Computed values

With rVV10, we obtain for V₂CS₂ (space group P-3m1) a conventional cell volume (5 atoms) of 69.70 Å³.